According to PBEsol, marcasite-type ruthenium diphosphide (space group Pnnm, No. 58) has a cell volume V of 85.92 Å³ and a number of atoms in the cell of 6.
According to r²SCAN, Mg₂Rh₄TlGe (space group P4/mmm, No. 123) has a cell volume V (Z = 1) of 119.9 Å³ and a volume per atom of 14.99 Å³.
At the PBEsol level, CaCdPb (space group P6̄2m, No. 189) shows a cell volume V of 242.7 Å³ and a number of atoms in the cell of 9.
At the HSE06 level, MgHf2 (space group C2/m) shows a cell volume V (6 atoms) of 136.9 Å³.
According to MACE-MPA-0 (machine-learned potential), CaTi₂WO₈ (space group C2/m, No. 12) has a cell volume V of 308.2 Å³ and a number of formula units Z of 2.
At the r²SCAN level, Na₄K₂I₅Cl (space group C2/m, No. 12) shows a cell volume V (24 atoms) of 841.7 Å³.
According to r2SCAN+U, Rb3Na2Ni2F12 (space group Cm) has a cell volume V (38 atoms) of 568.5 Å³.
According to optB88-vdW, SnGe5C2 (space group P3m1) has a cell volume V of 169.7 Å³, a number of atoms in the cell of 8 and a volume per atom of 21.21 Å³.
According to r²SCAN, NaLiSrSiO₄ (space group I4̄, No. 82) has a cell volume V of 190.8 Å³ and a number of formula units Z of 2.
According to r²SCAN, CdZn₂HgSe₃Te (space group Cm, No. 8) has a cell volume V of 436.9 Å³ and a number of atoms in the cell of 16.
According to r2SCAN+rVV10, Cs₃RhClF₅ (space group Cm, No. 8) has a cell volume V (Z = 2) of 459.6 Å³ and a volume per atom of 22.98 Å³.
According to r2SCAN+rVV10, PdAgSb (space group F4̄3m, No. 216) has a cell volume V (Z = 4) of 245.5 Å³.